DFT results

scandium tantalum boride (ScTa$_{4}$B$_{6}$) (Cmmm)
functional: DFT-r2SCAN
heat of formation: -0.90 eV/atom

lanthanum yttrium telluride (La$_{3}$YTe$_{6}$) (P2$_{1}$/c)
functional: r²SCAN+rVV10
heat of formation: -1.77 eV/atom

PtAgZn4 (C2/m)
functional: DFT-r2SCAN
heat of formation: -0.23 eV/atom

GdMnGe$_{2}$O$_{7}$ (Cmme)
functional: r²SCAN+U
heat of formation: -2.43 eV/atom

Au3C (R-3m)
functional: MS-B86bl
heat of formation: 0.84 eV/atom

ZnSnGePAs (P1)
functional: optB86b-vdW
heat of formation: -0.05 eV/atom

U$_{2}$PN$_{2}$ (P$\bar{3}$m1)
functional: DFT-r2SCAN
heat of formation: -1.60 eV/atom

ScTiNiCu intermetallic (F$\bar{4}$3m)
functional: DFT-r2SCAN
heat of formation: -0.23 eV/atom

ScZrV$_{2}$Bi$_{2}$ intermetallic (I4mm)
functional: DFT-HSE06
heat of formation: -0.27 eV/atom

TaO2 (C2/m)
functional: r²SCAN+rVV10
heat of formation: -2.91 eV/atom

Ag2CuO2 (Immm)
functional: DFT-r2SCAN
heat of formation: -0.36 eV/atom

thallium copper indium selenide (Tl$_{3}$CuIn$_{4}$Se$_{8}$) (P2$_{1}$)
functional: r²SCAN+rVV10
heat of formation: -0.57 eV/atom

Sc$_{4}$Pd$_{2}$AgIn intermetallic (R$\bar{3}$m)
functional: rMS-RPBEl
remark: doubtful: it includes the strain energy of another functional's geometry
heat of formation: -0.66 eV/atom

BiCrUO6 (P-31c)
functional: r²SCAN+U
heat of formation: -2.44 eV/atom

magnesium zinc mercury selenide (MgZnHg$_{4}$Se$_{6}$) (Cm)
functional: DFT-HSE06
heat of formation: -0.58 eV/atom

UPTe (I4/mmm)
functional: DFT-r2SCAN
heat of formation: -1.02 eV/atom

Ag$_{2}$HgGeTeS$_{3}$ (Cm)
functional: r²SCANh
heat of formation: -0.27 eV/atom

hafnium niobium sulfide (HfNbS$_{3}$) (C2/m)
functional: DFT-r2SCAN
heat of formation: -1.47 eV/atom

MgZnSn intermetallic (F$\bar{4}$3m)
functional: PET-OMat-S (machine-learned potential)
heat of formation: -0.08 eV/atom

BaCo2Al9 (P6/mmm)
functional: DFT-r2SCAN
heat of formation: -0.42 eV/atom

potassium barium chromium oxide (K$_{2}$BaCr$_{2}$O$_{8}$) (R$\bar{3}$m)
functional: DFT-r2SCAN
heat of formation: -2.37 eV/atom

molybdenum chromium manganese boride (Mo$_{3}$Cr$_{2}$MnB$_{4}$) (Amm2)
functional: DFT-r2SCAN
heat of formation: -0.38 eV/atom

CaMgPd$_{2}$ intermetallic (P4/mmm)
functional: DFT-r2SCAN
heat of formation: -0.65 eV/atom

C$_{4}$H$_{10}$N$_{16}$O$_{8}$ (P$\bar{1}$)
functional: r²SCAN+rVV10
heat of formation: -0.08 eV/atom